{"formula": "BeCo2O4", "sg": "Fd-3m", "xc": "DD-r2SCANH", "DD-r²SCANH E_g(min. direct) − E_g(fundamental) [eV]": 0.00}
{"formula": "SiTeS", "sg": "P21/c", "xc": "DD-r2SCANH with spin-orbit coupling", "DD-r²SCANH E_g(min. direct) − E_g(fundamental) [eV]": 0.09}